Ru4ZrSi2 in No. 62
functional: r²SCAN
zirconium electric field gradient (Vzz): -6.73 ×10²¹ V/m²
EFG asymmetry parameter η at the Zr site: 0.56
magnitude of the Zr quadrupole coupling constant: 28.7 MHz
maximum zirconium nuclear quadrupole resonance (NQR) frequency: 8.15 MHz